r2SCAN+rVV10, for the best-conducting or the mean polarisation run on KMo3S3 (P63/m, hexagonal), wavelength: 633, thickness: 10 finished: energy of the lowest plasmon for the best-conducting or the mean polarisation = 0.86 eV, photon energy at which transitions between bands give an ε2 of 1 for the best-conducting or the mean polarisation = 2.04 eV
HSE run on TiWC (P31m, trigonal) finished: density of states within about 0.2 eV of the Fermi level = 0.298 states/eV per atom
PBEsol+DMFT at 600 K with a fixed double counting, paramagnetic run on Ca2NiGe2 (C2/m, monoclinic) finished: paramagnet's gap by DMFT = 0.0 eV, mass enhancement by DMFT = 1.12, electronic heat capacity coefficient γ by DMFT, per formula unit = 6.3 mJ/(mol K²), largest instantaneous local moment along one axis by DMFT = 0.97 μB, paramagnet's largest lasting local moment along one axis by DMFT = 0.06 μB
r2SCAN+rVV10 run on P63/mmc Ti2AlC(0001) on P4/mcc NbTe4(111) finished: work of separation = 3.12 J/m², shortest distance across = 2.66 Å, contact potential = 0.240 eV